DFT-r2SCAN predicts that Pr₂SnSb₄ in Immm has a mean ε2 of the transitions between bands from 800 to 2500 nm of 25.7, a mean absorption of a small sphere in water from 700 to 1350 nm of 5.9 μm² per μm³ and a mean absorption of a small sphere in water from 400 to 700 nm of 16.3 μm² per μm³.